Simulation summary

| Formula | Space group | System | Functional | Remark | Result |
|---|---|---|---|---|---|
| Mg6Ga5Sn | Immm | - | r2SCAN | - | permittivity at 633 nm (ε1) -6.5; permittivity at 633 nm (ε2) 20 |
| hexagonal Co (10-11) on tetragonal Cu2CdSiTe4 (110) | - | - | r²SCAN+rVV10 | - | shortest distance across 2.44 Å; interface dipole 0.399 eV |
| tetragonal CaCoRuAs2 | I-4m2 | - | r2SCAN | - | reflectance (450 nm) 37 %; reflectance (550 nm) 49 %; reflectance (633 nm) 54 %; reflectance (650 nm) 54 % |
| La2MnNi2 | Immm | - | r2SCAN | - | quadrupole coupling size (Mn) 58.9 MHz; highest NQR line (Mn) 16.0 MHz; field gradient Vzz (Ni) 4.45 ×10²¹ V/m²; field gradient's asymmetry (Ni) 0.02; quadrupole coupling size (Ni) 17.4 MHz; highest NQR line (Ni) 8.72 MHz |
| Hf2GaAl3 | R-3m | - | PET-MAD-S 1.6 (machine-learned potential) | - | volume 16.8 Å³ per atom |
| monoclinic W2TiS5Te | Cm | +1% biaxial strain in the (001) plane | GFN1-xTB (tight binding) | doubtful: it relaxed to a cell whose proportions differ from the given one's by over 8% | energy relative to the unstrained cell 1.399 meV/atom; mean in-plane stress, positive in tension 1.224 GPa |
| cubic TiFeCoSi | F-43m | - | r2SCAN | - | log moment slope with log volume 2.31; hydrostatic bulk modulus 209 GPa |
| LaYGa2Zn2 | P-3m1 | - | PET-OMat-S (machine-learned potential) | - | lowest optical phonon at the zone centre (negative if imaginary) -74.72 cm⁻¹ |
| monoclinic Ba(ClO3)2·H2O | C2/c | - | r²SCAN shifted to the HSE06 gap | - | onset of direct absorption at 1 per μm 7.15 eV; calculated onset above band gap 0.05 eV; onset of direct absorption at 10 per μm 7.28 eV; direct absorption at 589 nm 0.00 per μm; efficiency of an ideal solar cell 0.5 μm thick by direct absorption 0.0 % |
| MnPd7 | Fm-3m | on the lattice of MnFe7 | HSE06 | - | calculated band gap 0.00 eV |
| scheelite ScVO4 | - | zirconium incorporated on the scandium sublattice (Zr_Sc) | r²SCAN with HSE06 band edges | further charges may be stable | unpaired electrons (charge +1) 0.00; unpaired electrons (charge 0) 1 |
| orthorhombic Ti2CrCN2 | Immm | (010) slab, 8.3 Å film | PBEsol | - | surface energy 1.55 J/m² |
| C6H3ClF3NO | P21/c | - | r²SCAN+rVV10 shifted to the HSE06 gap | - | refractive index at 589 nm (at 31° from c) 1.47; refractive index at 589 nm (at 43° from a) 1.87; refractive index at 589 nm (along b) 1.91 |
| CuGaSiSe4 | I-4 | electrons | r²SCAN + SOC | - | highest power factor over relaxation time (with a coefficient of at least 100 microvolt per K, 300 K) 3.3 ×10¹⁰ W/(m K² s); highest power factor over relaxation time (with a coefficient of at least 100 microvolt per K, 600 K) 20 ×10¹⁰ W/(m K² s) |
| monoclinic Li3Sc2AlS6 | C2/m | - | r2SCAN | - | mean Bader basin volume (Li) 3.7 Å³; mean Bader basin volume (Sc) 9.8 Å³; mean Bader basin volume (Al) 4.8 Å³; mean Bader basin volume (S) 28.7 Å³ |
| triclinic ordered GaAlTe0.5S1.5Se | P1 | - | HSE06 | - | volume 25.3 Å³ per atom |
| Cu2MoSe4 | I-42m | sheet, 1 layer | optPBE-vdW | - | electron effective mass 1.12 electron masses |
| orthorhombic PbYCuSe3 | Cmcm | - | HSE06 | - | calculated band gap 2.03 eV |
| orthorhombic MgRh2Ir | Imm2 | - | r2SCAN | - | reflectance (450 nm) 69 %; reflectance (550 nm) 68 %; reflectance (633 nm) 67 %; reflectance (650 nm) 67 % |
| orthorhombic Ta2PtSi2 | Immm | - | PBEsol | - | elastic Debye temperature 393.9 K |
| hexagonal TiIrSi | P-62m | - | r2SCAN | - | field gradient Vzz (Ti) -0.62 ×10²¹ V/m²; quadrupole coupling size (Ti) 3.71 MHz; highest NQR line (Ti) 0.792 MHz |
| hexagonal LiSrP | P-6m2 | - | HSE06 | - | calculated band gap 1.44 eV |
| monoclinic C6H8Cl4N4Pt | C2/c | - | HSE06 | - | calculated band gap 3.25 eV |
| tetragonal ZrO2 (101) covered by trigonal Hf2N2S (0001) | - | - | r²SCAN+rVV10 with HSE06 band edges | - | valence offset (film less substrate) 2.18 eV; conduction offset (film less substrate) -1.76 eV |
| NaVCl2F4 | C2/m | - | r2SCAN | - | distance to the next valence band 0.00 eV |
| tetragonal Mo2CrPtN | P4/mmm | - | r2SCAN | - | log moment slope with log volume 1.91; hydrostatic bulk modulus 240 GPa |
| tetragonal CaCo2BP | I4mm | - | HSE06 | - | formation energy -0.41 eV per atom |
| orthorhombic LaYMn2Os2P4 | C222 | - | PBEsol | - | lowest optical phonon at the zone centre (negative if imaginary) 87.00 cm⁻¹ |
| hexagonal Ho (10-10) on triclinic CaGe2O5 (10-1), fit 3 | - | - | r²SCAN+rVV10 | this method failed a lab check: work of separation | work of separation 5.61 J/m² |
| orthorhombic Cs5NbS4F2 | Amm2 | - | r²SCAN+rVV10 | - | electron effective mass 3.40 electron masses |
| Li4RaSb2 | R-3m | - | HSE06 | - | lattice constant a 4.789 Å; lattice constant c 26.90 Å; density 4.637 g/cm³; mean distance to the nearest neighbour 2.924 Å |
| BiFeO4 | I41md | - | r²SCAN+U | - | largest atomic moment 3.99 μB; magnetisation 0.00 T; lead of parallel spins over the best other order -104 meV per magnetic atom |